r²SCAN+rVV10 gives La4IrS3 in Cmmm a density of states at the Fermi energy of 0.66 per eV per atom.

r²SCAN+rVV10 gives barium neodymium silver sulfide (BaNdAgS3) in Cmcm an average electron effective mass of 0.71 mₑ.

HSE06+SOC predicts that hole-type charge carriers in rubidium aluminum fluoride (RbAlF4) in P4/mbm has an absolute Seebeck coefficient S(T = 900 K) at doping level N = 1e+18 cm⁻³ of 892 μV K⁻¹, an absolute Seebeck coefficient S(T = 900 K) at doping level N = 1e+19 cm⁻³ of 694 μV K⁻¹, an absolute Seebeck coefficient S(T = 900 K) at doping level N = 1e+20 cm⁻³ of 496 μV K⁻¹ and an absolute Seebeck coefficient S(T = 900 K) at doping level N = 1e+21 cm⁻³ of 297 μV K⁻¹.

r²SCAN gives bismuth gallium ruthenium oxide (BiGaRuO6) in P4_2nm a mean atomic volume of 11.5 Å³/atom.

r²SCAN gives double perovskite AlNbO6Sr2 a bulk modulus B0 of 185 GPa.

HSEsol predicts that InAlPSb in P2221 has a calculated direct band gap of 0.931 eV, an orientationally averaged effective hole mass (harmonic average) of 0.185 mₑ, a VRH shear modulus G of 33.80 GPa, an E_VRH of 86.63 GPa, an isotropic Poisson ratio (VRH) of 0.281 and a Vickers hardness (empirical model) of 5.104 GPa.

r²SCAN with HSE06 band edges gives a V_Zn center in As4BeSi2Zn in I-4 (remark: further charges may be stable) a PL band width W(300 K) for electron capture by the +2 state of 0.25 eV.

r²SCAN+rVV10 predicts that Cu2MgSiSe4(010) [Pmn2_1] on MnTe(10-10) [P6_3/mmc] has a work of separation of 0.442 J/m^2, a minimum atom–atom distance between film and substrate of 2.68 angstrom and an interface dipole of 0.482 eV.

r²SCAN+rVV10 predicts that CaInSb in Cmcm has an interband ε2 at 0.5 eV of 2.0, an interband ε2 at 0.75 eV of 1.9, an interband ε2 at 1 eV of 1.9, an interband ε2 at 1.25 eV of 3.9, an interband ε2 at 1.5 eV of 4.5 and an interband ε2 at 2 eV of 8.0.

r²SCAN predicts that the (0 0 1) surface plane of scandium manganese carbide (Sc3MnC3) in Cmcm (11.7 Å film) has a work function of 3.58 eV.

r²SCAN gives AsNiSb in Pmn2_1 a real part of the dielectric function at 633 nm of 6.0 and an imaginary permittivity ε″ at 633 nm of 36.

HSE gives a Zn_As center in As2O4Zn in P2_1/c (site 4e at 0.01 0.73 0.09) (remark: further charges may be stable) a charge-state transition level (0/−) referenced to the VBM of 0.96 eV and a charge-state transition level (0/−) under the CBM of 3.88 eV.

r²SCAN+rVV10 predicts that potassium actinium cadmium selenide (KAcCdSe3) in P2_1/m has a principal component of the electric field gradient at the actinium site of 14.2 ×10²¹ V/m² and an EFG asymmetry (Ac) of 0.32.

r²SCAN gives YPt2Ag intermetallic in P4/mmm an average Bader charge of Y of 1.80 e, an average Bader charge of Pt of -0.87 e and an average Bader charge of Ag of -0.06 e.

r²SCAN+rVV10 gives 1T-PdSe2 in P-3m1 a principal component of the electric field gradient at the selenium site of 4.55 ×10²¹ V/m² and an EFG asymmetry (Se) of 0.00.

r²SCAN gives ordered Hf1.5Ti0.5Sb (1 0 1) in Immm (a half layer of Hf termination above Sb) a surface energy of 1.67 J/m^2.